Computed values

r²SCAN gives tetragonal Y2ScSi2 [P4/mbm] a shortest Si–Si bond length of 2.47 angstrom, a nearest-neighbour bond length d(Sc–Si) of 2.89 angstrom and a nearest-neighbour bond length d(Y–Si) of 2.98 angstrom.
r²SCAN gives monoclinic Ca4RhIn [P2_1/m] (nonmagnetic calculation) a mass per unit volume of 3.56 g/cm3, a cohesive energy per atom of 3.05 eV atom⁻¹ and a DOS at E_F of 0.584 per eV per atom.
r²SCAN gives the (100) surface of Li4Nd3Ge4 [Immm] (ending in Li4Nd3Ge4 over Li4Nd3Ge4) a scalar surface stress ½ Tr f (positive if tensile) of 0.2 N/m.
r2SCAN+DMFT at 600 K with a fixed double counting predicts that tetragonal LaNiPN [P4/nmm] has a percentage of magnetic-ion-derived states at the poorer edge of the DMFT gap E_g, reported as 0 if E_g is zero or set by a wide band of 0.00 %.